Sn2Mg2GeO8 [C2] by GGA-PBEsol -> cell volume 306.8 Å³, number of atoms in the cell 26
VNb2LaO6 [P1] by r²SCAN -> cell volume (Z = 1) 131.0 Å³
scheelite-type WPbO4 [I4_1/a] by r²SCAN -> cell volume 361.4 Å³, number of formula units Z 4
TaSc3O7 [C222_1] by GGA-PBEsol -> cell volume (44 atoms) 508.6 Å³
AcLaBa2O4I2 [Amm2] by MACE-MPA-0 (machine-learned potential) -> cell volume (20 atoms) 545.0 Å³
Ti4GeC2P [P-6m2] by r²SCAN -> cell volume (8 atoms) 104.0 Å³
Al2Sr3O6 [I4/mmm] by HSE -> cell volume (Z = 2) 282.7 Å³
rock-salt LaN [Fm-3m] by GGA-PBE -> cell volume 149.9 Å³, number of formula units Z 4, volume per atom 18.74 Å³
F [I4/m] by PBEsol+D3(BJ) -> cell volume (16 atoms) 231.8 Å³
In2AgNaSe4 [Aem2] by GGA-PBEsol -> cell volume (32 atoms) 926.1 Å³
Li8Ca2As3P [Pm] by PET-OMat-S (machine-learned potential) -> cell volume 248.0 Å³, number of formula units Z 1, volume per atom 17.71 Å³
Ge3SeTe2 [Pmmn] by r²SCAN -> cell volume 310.5 Å³, number of atoms in the cell 12
W2MoSi6 [C222] by r2SCAN+D3(BJ) -> cell volume 236.4 Å³, number of formula units Z 2
Al2FeZr6 [P-62m] by SOGGA -> cell volume 174.6 Å³, number of formula units Z 1
cotunnite-type BaI2 by HSE -> cell volume 521.4 Å³, number of atoms in the cell 12
Al2CdZnCl8 [P1] by SevenNet-l3i5+D3(BJ) (machine-learned potential) -> cell volume 329.1 Å³, number of formula units Z 1, volume per atom 27.43 Å³